First-principles data

| formula | space group | system | method | remark | result |
|---|---|---|---|---|---|
| monoclinic TaCl₅ (tantalum pentachloride) | C2/m | - | r2SCAN0 | - | calculated band gap 5.0 eV |
| tetragonal Zn₂SSe | P4̄m2 | - | HSE06 | - | calculated minimum direct band gap 2.681 eV |
| beta-gallium(III) oxide | - | N_{O}–S_{O} center | HSE06 | - | metastable (+1/0) charge transition level above the VBM 3.41 eV; metastable (+1/0) charge transition level below the CBM 0.77 eV; metastable (0/-1) charge transition level above the VBM 2.47 eV; metastable (0/-1) charge transition level below the CBM 1.71 eV |
| monoclinic LiCrGeTe₃ | P2₁/m | - | r2SCAN+rVV10 | - | net spin moment 0.0 μB/atom |
| amorphous SiLaOx (Si:La = 73:27) | - | - | r2SCAN+rVV10 | a learned potential made the glass | harmonic lattice specific heat C_V at 100 K 0.217 kJ/(kg K); harmonic lattice specific heat C_V at 150 K 0.321 kJ/(kg K); harmonic lattice specific heat C_V at 200 K 0.403 kJ/(kg K); harmonic lattice specific heat C_V at 250 K 0.471 kJ/(kg K); harmonic lattice specific heat C_V at 300 K 0.526 kJ/(kg K); harmonic lattice specific heat C_V at 400 K 0.608 kJ/(kg K) |
| monoclinic Li₃TaO₄ (lithium orthotantalate) | P2/c | p-type transport | r2SCAN + SOC | - | Seebeck coefficient at 900 K and a carrier concentration of 1e+18 cm⁻³ 887 μV/K; Seebeck coefficient at 900 K and a carrier concentration of 1e+19 cm⁻³ 689 μV/K; Seebeck coefficient at 900 K and a carrier concentration of 1e+20 cm⁻³ 491 μV/K; Seebeck coefficient at 900 K and a carrier concentration of 1e+21 cm⁻³ 296 μV/K |
| trigonal rubidium barium aluminum fluoride RbBaAlF₆ | P3̄1c | - | r2SCAN | - | energy above the ground-state hull 80 meV/atom; E_coh 5.07 eV per atom; ρ_calc 4.27 g/cm^3 |
| rhombohedral intermetallic ZrNbFe₃Rh | R3m | - | r2SCAN | - | G-modulus 78 GPa; modulus of elasticity 202 GPa |
| rhombohedral lithium lanthanum tin oxide LiLaSn₂O₆ | R3 | - | SevenNet-0+D3(BJ) (machine-learned potential) | - | lowest ω_opt(Γ) (< 0 if imaginary) 95.57 1/cm |
| Ti2VGe2Si4 | C222 | - | revTPSS | - | DOS within ~0.2 eV of E_F 0.340 states/eV per atom |
| Mo3RuIrPt | Amm2 | at 4 GPa | PBEsol | - | cell volume per atom 14 Å³/atom |
| monoclinic C₆H₅O₃N | P2₁ | - | r2SCAN+rVV10 | - | EFG V_zz (N) 1.97 ×10²¹ V/m²; η of the EFG at N 0.82; abs(C_Q) for N 0.971 MHz; highest nuclear quadrupole resonance frequency of nitrogen 0.927 MHz |
| tetragonal chromium iron platinum nitride CrFe₂PtN | P4/mmm | - | r2SCAN | - | imaginary part of the interband dielectric function at 3 eV 13; imaginary part of the interband dielectric function at 5 eV 9.2 |
| F-43m GaP(110) on Fd-3m MgAl2O4(110) | - | - | r2SCAN+rVV10 with HSE06 band edges | - | band offset VBM(GaP) − VBM(MgAl₂O₄) 3.30 eV; band offset CBM(GaP) − CBM(MgAl₂O₄) -1.76 eV |
| tetragonal InHCl | I4/mmm | - | HSE06 | - | calculated minimum direct band gap 3.576 eV |
| cubic intermetallic W₂MoCr | Fm3̄m | cell parameters taken from V₂MoCr | MVS | - | DOS within ~0.2 eV of E_F 0.393 states/eV per atom; mean magnitude of the group velocity on the Fermi surface 4.441 10⁵ m/s; largest atomic spin magnetic moment 0.117 μB |
| Li2Tl3MoF9 | P-3m1 | - | r2SCAN+U | - | local magnetic moment on Mo 1.13 μB |
| NaLi3MnH6 | R-3m | - | r2SCAN shifted to the HSE06 gap | - | index of refraction at 589 nm for light polarized perpendicular to the c-axis 1.84; refractive index n_c at 589 nm 1.85 |
| Nb6VSn | Pm-3 | - | r2SCAN | - | C_abs/V of a small sphere in water (400–700 nm) 12 μm²/μm³; C_abs/V of a small sphere in water (700–1350 nm) 3.2 μm²/μm³ |
| orthorhombic Na₅MoNO₄ | Cmcm | S_{N}, on 1 of 4 sublattice sites | mBEEF | doubtful: differences from other cells or methods may come from unequal k-meshes, smearings or other settings | largest atomic spin magnetic moment 0.759 μB |
| monoclinic intermetallic PdAu₂Bi₂ | C2/m | - | r2SCAN | - | mean Bader basin volume V_Bader of Pd 18.0 Å3; mean Bader basin volume V_Bader of Au 22.3 Å3; mean Bader basin volume V_Bader of Bi 23.9 Å3 |
| cubic intermetallic LiAg₂ | Fd3̄m | - | PBEsol | - | ρ_calc 6.595 g/cm^3; mean nearest-neighbor separation 2.862 Å; cell length a 7.655 Å; ⟨d_NN⟩ (Ag site, 6-fold coordination) 2.706 Å |
| tetragonal Pb₄SnSe₃Te₂ | I4mm | +1% isotropic strain within the (001) plane | r2SCAN | - | energy difference ΔE with respect to the unstrained lattice 2.287 meV/atom; average in-plane stress (σ_xx + σ_yy)/2 (tensile > 0) 1.153 GPa |
| tetragonal intermetallic HfZrPdZn | P4mm | - | r2SCAN | - | mean Bader basin volume V_Bader of Hf 15.0 Å3; mean Bader basin volume V_Bader of Zr 16.4 Å3; mean Bader basin volume V_Bader of Pd 22.6 Å3; mean Bader basin volume V_Bader of Zn 19.1 Å3 |